| Compound | Space group | Functional | Result | experimental value |
|---|---|---|---|---|
| RbCuF4 | I4/mcm | r²SCAN | D_calc 4.33 g/cm3; ΔE vs. competing phases -19 meV per atom; cohesive energy 3.56 eV/atom | - |
| Zr2FeNi3 | R-3m | r²SCAN | D_calc 8.08 g/cm3; ΔE vs. competing phases 82 meV per atom; cohesive energy 5.30 eV/atom; electronic DOS g(EF) 0.94 per eV per atom | - |
| Li2CoCrO4 | P2/m | r2SCAN+U | D_calc 4.69 g/cm3; ΔE vs. competing phases 11 meV per atom | - |
| Re3AsS3 | R-3 | r²SCAN | D_calc 9.07 g/cm3; cohesive energy 5.35 eV/atom | - |
| ordered Na0.5Li2.5BN2 | P-1 | r²SCAN | D_calc 1.83 g/cm3; ΔE vs. competing phases 30 meV per atom; cohesive energy 4.26 eV/atom | - |
| VMo2N3 | P63/mcm | r²SCAN | D_calc 8.28 g/cm3; cohesive energy 5.78 eV/atom; electronic DOS g(EF) 0.48 per eV per atom | - |
| D019 MoCo3 | - | PBE | D_calc 9.83 g/cm3; ΔE vs. competing phases -43 meV per atom; cohesive energy 5.40 eV/atom; electronic DOS g(EF) 0.60 per eV per atom | - |
| Nb3RhH | P42/mmc | r2SCAN+rVV10 | D_calc 8.98 g/cm3; ΔE vs. competing phases 83 meV per atom; cohesive energy 5.92 eV/atom; electronic DOS g(EF) 0.62 per eV per atom | - |
| Nd3(OH)9·4H2O | P21/m | r2SCAN+rVV10 | D_calc 3.92 g/cm3; ΔE vs. competing phases 10 meV per atom | - |
| ordered K1.5Na0.5PO3F | P-3m1 | r2SCAN+rVV10 | D_calc 2.74 g/cm3; ΔE vs. competing phases -10 meV per atom; cohesive energy 4.78 eV/atom | - |
| LaPdGa6 | P4/mmm | r²SCAN | D_calc 7.25 g/cm3; ΔE vs. competing phases -18 meV per atom; cohesive energy 3.71 eV/atom; electronic DOS g(EF) 0.30 per eV per atom | - |
| YSc2Se3Cl3 | Pmmn | r2SCAN+rVV10 | D_calc 3.69 g/cm3; ΔE vs. competing phases 39 meV per atom; cohesive energy 5.01 eV/atom | - |
| Ra2NiFeO6 | R-3m | r²SCAN | D_calc 8.25 g/cm3; ΔE vs. competing phases 23 meV per atom; cohesive energy 4.94 eV/atom | - |
| NaCa3TiO5 | C2/m | r²SCAN | D_calc 3.56 g/cm3; cohesive energy 5.59 eV/atom | - |
| BiCrF6 | R-3 | r2SCAN+U | D_calc 6.90 g/cm3; ΔE vs. competing phases 106 meV per atom | - |
| CsVF3 | R-3m | r²SCAN | D_calc 4.71 g/cm3; ΔE vs. competing phases -21 meV per atom; cohesive energy 4.67 eV/atom | - |
| chromium(III) sulfide | C2/m | r2SCAN+rVV10 | D_calc 3.83 g/cm3; ΔE vs. competing phases 42 meV per atom; cohesive energy 4.36 eV/atom | Cr2S3 (phase not stated): density 3.8 g/cm³, cohesive energy 4.05 eV per atom (heats of formation) |
| La2Cu2Cd | P4/mbm | PBE | D_calc 7.00 g/cm3; ΔE vs. competing phases 7 meV per atom; cohesive energy 3.52 eV/atom; electronic DOS g(EF) 0.97 per eV per atom | - |
| BaRh2Ge2 | I4/mmm | r²SCAN | D_calc 7.58 g/cm3; cohesive energy 4.96 eV/atom; electronic DOS g(EF) 0.22 per eV per atom | - |
| ThAuSi | P-6m2 | r²SCAN | D_calc 11.36 g/cm3; ΔE vs. competing phases -27 meV per atom; cohesive energy 5.51 eV/atom; electronic DOS g(EF) 0.76 per eV per atom | - |
| HBO2 | R3 | r²SCAN | D_calc 2.46 g/cm3; ΔE vs. competing phases 38 meV per atom; cohesive energy 5.49 eV/atom | HBO2 (metaborite, P-43n): density 2.47 g/cm³ (measured specific gravity) |
| RhSn4 | C2/m | r²SCAN | D_calc 7.88 g/cm3; ΔE vs. competing phases 74 meV per atom; cohesive energy 3.87 eV/atom; electronic DOS g(EF) 0.50 per eV per atom | - |
| La2MgMnO6 | Fm-3m | r2SCAN+U | D_calc 6.54 g/cm3; ΔE vs. competing phases 28 meV per atom | - |
| wurtzite ZnS | P63mc | PBEsol | D_calc 4.220 g/cm3; ⟨dNN⟩ 2.317 angstrom; lattice constant a 3.779 angstrom; lattice constant c 6.202 angstrom; d_min(Zn–any atom) 2.317 angstrom | density 4.09 g/cm³ (wurtzite 2H, X-ray density), a = 3.811, c = 6.234 Å (wurtzite, from (10-10) surface unit mesh, LEED intensity analysis) |